Calculated properties

Q: What does r2SCAN with HSE06's shift give for amorphous B50H23N19Si8 (1.718 g/cc) (remark: a learned potential made the glass; this method failed a lab check: refractive index)?
A: The RI at 633 nm is 2.430.

Task: estimate the r2SCAN with HSE06's shift result for amorphous Ga2O3–MgO (55 mol% Ga2O3, 45 mol% MgO) (remark: a learned potential made the glass).
Answer: RI at 633 nm 1.822

Q: What does r2SCAN with HSE06's shift give for amorphous ZnO-doped In2O3 (9.5 mol% ZnO) (remark: a learned potential made the glass)?
A: The RI at 633 nm is 2.175.

Task: estimate the r2SCAN with HSE06's shift result for amorphous SnO2-ZnO-In2O3 (25.4 mol% ZnO and 10.5 mol% In2O3, balance SnO2) (remark: a learned potential made the glass).
Answer: RI at 633 nm 2.089